When body-centered tetragonal NbO₂ (I4₁/a) is calculated with r²SCAN shifted to the HSE06 gap, the refractive index perpendicular to the c axis at 589 nm is 2.64 and the refractive index n in the crystallographic c direction at λ = 589 nm is 3.30.
When C₁₈H₁₄ClNO₄ (P1̄) is calculated with r²SCAN+rVV10 shifted to the HSE06 gap, the RI at 589 nm (vibration direction 53° from b) is 1.64, the RI at 589 nm (vibration direction 38° from b) is 1.87 and the refractive index at 589 nm in a direction 34° from the a axis is 1.89.
We ran r²SCAN+U+rVV10 shifted to the HSE06 gap on CsAgMoBr₆ (C2) and found that its refractive index along the a axis at 589 nm is 1.63, its refractive index n in the crystallographic c direction at λ = 589 nm is 1.93 and its n (E ∥ b, λ = 589 nm) is 2.28.
We ran r²SCAN+rVV10 shifted to the HSE06 gap on C₈H₇ClFNO (Cc) and found that its refractive index at 589 nm in a direction 42° from the a axis is 1.59, its n (E ∥ b, λ = 589 nm) is 1.85 and its n (λ = 589 nm, E at 47° to c) is 1.89.
We ran r²SCAN+U shifted to the HSE06 gap on LaVO₃ (Imma) and found that its n (E ∥ b, λ = 589 nm) is 2.20 and its refractive index n in the crystallographic c direction at λ = 589 nm is 2.64.
We ran r²SCAN+U shifted to the HSE06 gap on BiFeO₄ (I4₁/a) and found that its refractive index perpendicular to the c axis at 589 nm is 3.46 and its refractive index n in the crystallographic c direction at λ = 589 nm is 2.76.
We ran r²SCAN shifted to the HSE06 gap on BaNd2PtO5 (P4/mbm) and found that its refractive index perpendicular to the c axis at 589 nm is 2.27 and its refractive index n in the crystallographic c direction at λ = 589 nm is 2.31.
When CsAg2F6 (R-3) is calculated with r²SCAN shifted to the HSE06 gap, the refractive index perpendicular to the c axis at 589 nm is 1.15 and the refractive index n in the crystallographic c direction at λ = 589 nm is 0.00.